{"compound": "YMn2O5", "space_group": "Pbam", "method": "DFT-r2SCAN", "unit-cell volume (32 atoms) [Å³]": 347.5}
{"compound": "B20 CoSi", "space_group": "P2_13", "method": "DFT-PBEsol", "volume of the unit cell (Z = 4) [Å³]": 84.32}